Computed values

Mg2Rh5AlB2 (No. 127)
functional: DFT (r2SCAN)
volume: 13 Å³/atom

Pd2ScF8 (No. 12)
functional: DFT (r2SCAN)
shear modulus: 21.9 GPa
Young's modulus: 57.1 GPa
Poisson ratio: 0.31
density: 4.61 g/cm³
hydrostatic bulk modulus: 40.2 GPa
universal anisotropy index: 4.2

(001) Sr2Ti6O13 surface (No. 12), terminated by Sr (out of SrTi) over O, from the bulk band edges
functional: hybrid DFT (HSE06)
surface ionization energy: 3.1 eV

tetragonal LaVO4
functional: DFT (PBEsol)
lowest optical phonon at the zone centre (negative if imaginary): 82.39 cm⁻¹
mean lattice thermal conductivity at 300 K: 7.652 W/(m K)
lattice thermal conductivity across the c axis at 300 K: 6.736 W/(m K)
lattice thermal conductivity along the c axis at 300 K: 9.484 W/(m K)
mean lattice thermal conductivity at 300 K with a single isotope of each element: 7.658 W/(m K)